Computed values

rhombohedral Ti2CN [R-3m, No. 166] | DFT (PBEsol) | electrical resistivity of a square nanowire 8 nm wide at room temperature 23.3 μΩ cm
orthorhombic TaW5 [Cmmm, No. 65] | DFT (r2SCAN) | volume per atom 16.2 Å^3/atom
LiGd2FeO6 [R-3] | r2SCAN+U | m*_DOS (electrons) 7.5 m_e | conduction-band effective DOS at room temperature 5.1e+20 per cm³ | separation between the lowest conduction band and the next one of the same spin 0.04 eV | hole mass 1.5 m_e | density of states effective mass of holes 1.8 m_e | effective valence band density of states (300 K) 6e+19 per cm³
tetragonal Ba2Bi3 [P4/mbm, No. 127] | r2SCAN+rVV10 | worst-axis ρ0λ 35.2 ×10⁻¹⁶ Ω m²
Tl3CuBr9 [Cc] | r2SCAN+U+rVV10 | average Bader volume of Tl 25.9 Å^3 | average Bader volume of Cu 13.4 Å^3 | average Bader volume of Br 36.8 Å^3
amorphous Hf54Si24Sr11Zr11 oxide | r2SCAN+rVV10 (remark: a learned potential made the glass) | density 6.69 g/cc
rhombohedral Sr14Sn3P12 [R3, No. 146] | r2SCAN+rVV10 | spontaneous polarization 20.4 μC/cm2 | switching energy barrier ΔE (upper limit) 67.0 meV per atom | potential-well depth of the polar phase (upper limit) 67.0 meV per atom | upper limit of the intrinsic coercive field 30.7 MV/cm | energy of the nonpolar reference structure relative to the polar phase 67.0 meV per atom
monoclinic ordered YHf0.75Zr0.25P [C2/m, No. 12] | optB88-vdW | D(E) averaged from about 0.4 eV below to about 0.4 eV above EF 0.837 states/eV per atom
tetragonal ordered Zr4.5Ti0.5In [P4/mmm, No. 123] | DFT (r2SCAN) | In quadrupolar coupling magnitude 48.1 MHz | highest In NQR frequency 8.01 MHz
LiH2C5O4 [P-1], electrons | r2SCAN with spin–orbit coupling (remark: The electrons are so heavy that they may hop rather than move in bands, which the calculation assumes) | maximum PF/τ at room temperature 5.8 ×10¹⁰ W/(m K² s) | maximum PF/τ at 600 K 4.1 ×10¹⁰ W/(m K² s) | maximum PF/τ at 900 K 2.9 ×10¹⁰ W/(m K² s)
SnAs2Se4 [R-3m] | hybrid DFT (HSE06) | computed Eg (direct) 0.70 eV | computed SOC-corrected band gap 0.52 eV | computed smallest direct gap including spin–orbit coupling (SOC) 0.66 eV
rhombohedral Nb3V3Sn2 [R32, No. 155] | DFT (r2SCAN) | bulk modulus B0 146 GPa